At the r2SCAN+rVV10 level, Tl₃ThNp₂Te₆ (No. 12) shows an E_hull of 41 meV per atom, an E_coh per atom of 4.19 eV per atom, an electronic DOS g(E_F) of 0.35 per eV per atom, a Sommerfeld constant without mass enhancement of 9.8 mJ/(mol K²), a density of 8.16 g/cc and a formation energy with SOC of -0.928 eV per atom.

At the r²SCAN level, Zr₆ZnGa (No. 123) shows an E_hull of 35 meV per atom, an E_coh per atom of 5.05 eV per atom, an electronic DOS g(E_F) of 0.89 per eV per atom, a Sommerfeld constant without mass enhancement of 16.72 mJ/(mol K²) and a density of 6.91 g/cc.

According to r²SCAN, Ca₆PdO₈ (No. 225) has a heat capacity C_v at 50 K of 26 J/(mol K), a heat capacity C_v at 100 K of 110 J/(mol K), a heat capacity C_v at 200 K of 244 J/(mol K), a heat capacity C_v at 298 K of 304 J/(mol K), a heat capacity C_v at 600 K of 354 J/(mol K) and a heat capacity C_v at 1000 K of 368 J/(mol K).

At the r2SCAN+rVV10 level, BaY₂S₄ (No. 62) shows a vibrational contribution to the entropy at 50 K of 21.0 J/(mol K), a vibrational contribution to the entropy at 100 K of 70.7 J/(mol K), a vibrational contribution to the entropy at 200 K of 159.6 J/(mol K), a vibrational contribution to the entropy at 298 K of 221.9 J/(mol K), a vibrational contribution to the entropy at 600 K of 339.5 J/(mol K) and a vibrational contribution to the entropy at 1000 K of 427.7 J/(mol K).

In the lab, CaSO4 (anhydrite (insoluble), Cmcm) shows a heat capacity of 23.82 cal/(mol K) (298 K). According to r2SCAN+rVV10, harmonic, at constant volume, monazite-type CaSO4 (P21/c) has a harmonic heat capacity C_V at 298 K (r2SCAN) of 98.4 J/(mol K).

At the r²SCAN level, SrRh₆Sb₃As (No. 187) shows an E_hull of 26 meV per atom, an E_coh per atom of 4.69 eV per atom, an electronic DOS g(E_F) of 0.57 per eV per atom, a Sommerfeld constant without mass enhancement of 14.6 mJ/(mol K²), a density of 9.75 g/cc and a formation energy with SOC of -0.596 eV per atom.

At the r2SCAN+rVV10 level, CsEuAsS₃ (No. 14) shows a heat capacity C_v at 50 K of 63.0 J/(mol K), a heat capacity C_v at 100 K of 101.4 J/(mol K), a heat capacity C_v at 200 K of 131.4 J/(mol K), a heat capacity C_v at 298 K of 140.4 J/(mol K), a heat capacity C_v at 600 K of 147.0 J/(mol K) and a heat capacity C_v at 1000 K of 148.8 J/(mol K).

According to PBEsol+DMFT, Ti₃Co₂Ga₃ (No. 189) has an electronic heat capacity coefficient of 11.352 mJ/(mol K²).

At the r2SCAN+rVV10 level, CsHg₂Br₅ (No. 11) shows a heat capacity C_v at 50 K of 135.2 J/(mol K), a heat capacity C_v at 100 K of 172.8 J/(mol K), a heat capacity C_v at 200 K of 191.2 J/(mol K), a heat capacity C_v at 298 K of 196.0 J/(mol K), a heat capacity C_v at 600 K of 198.4 J/(mol K) and a heat capacity C_v at 1000 K of 199.2 J/(mol K).

At the r²SCAN level, Au3Ga2Al (Pmmn) shows an E_hull of 39 meV per atom, an E_coh per atom of 3.50 eV per atom, an electronic DOS g(E_F) of 0.28 per eV per atom, a Sommerfeld constant without mass enhancement of 4.02 mJ/(mol K²), a density of 12.06 g/cc and a formation energy with SOC of -0.261 eV per atom.

At the PBEsol+DMFT level, MgRh₄Zn₂Ge (No. 123) shows an electronic heat capacity coefficient of 6.128 mJ/(mol K²).

At the PBEsol+DMFT level, the (100) surface of Pt6Ni5Al (C2/m) (6.5 Å film) shows an electronic heat capacity coefficient of 210.7 mJ/(mol K²).

According to r²SCAN, Ag₁₂Ga₆Sn (No. 148) has an E_hull of 59 meV per atom, an E_coh per atom of 2.83 eV per atom, an electronic DOS g(E_F) of 0.28 per eV per atom, a Sommerfeld constant without mass enhancement of 12.3 mJ/(mol K²), a density of 9.19 g/cc and a formation energy with SOC of 0.047 eV per atom.

According to r²SCAN, MoCoIr₂ (No. 38) has an E_hull of 43 meV per atom, an E_coh per atom of 6.38 eV per atom, an electronic DOS g(E_F) of 0.58 per eV per atom, a Sommerfeld constant without mass enhancement of 5.44 mJ/(mol K²), a density of 16.37 g/cc and a formation energy with SOC of -0.229 eV per atom.

According to r2SCAN+rVV10, ordered GeTe₀.₅Se₀.₅ (No. 6) has a vibrational contribution to the entropy at 50 K of 13.6 J/(mol K), a vibrational contribution to the entropy at 100 K of 36.0 J/(mol K), a vibrational contribution to the entropy at 200 K of 66.6 J/(mol K), a vibrational contribution to the entropy at 298 K of 85.6 J/(mol K), a vibrational contribution to the entropy at 600 K of 120.0 J/(mol K) and a vibrational contribution to the entropy at 1000 K of 145.4 J/(mol K).

According to PBEsol+DMFT, TiMn₂B (No. 63) has an electronic heat capacity coefficient of 15.644 mJ/(mol K²).